Computed values

At the PBEsol level, CuInC4N4 (P-43m) shows a softest optical mode frequency at q = 0 (negative if unstable) of 63.65 cm-1, a mean clamped-ion dielectric constant of 2.771, an isotropically averaged refractive index n(λ → ∞) of 1.665 and a Δn (n_e − n_o) of 0.000.